First-principles data

Compound  Symmetry  Method  Result
AgNiAuO₄  Imma, #74  r²SCAN+U  bulk resistivity times mean free path along the axis where the product is largest 148 ×10⁻¹⁶ Ω m²; current spin polarization 2 %
SrIr2Ga9  P6/mmm  r²SCAN  bulk resistivity times mean free path along the axis where the product is largest 38.6 ×10⁻¹⁶ Ω m²
SrY₅Mg₆  Immm, #71  r²SCAN  bulk resistivity times mean free path along the axis where the product is largest 21.5 ×10⁻¹⁶ Ω m²; current spin polarization 3 %
LaCu₄AsP₂  P4/nmm, #129  r²SCAN  bulk resistivity times mean free path along the axis where the product is largest 40.0 ×10⁻¹⁶ Ω m²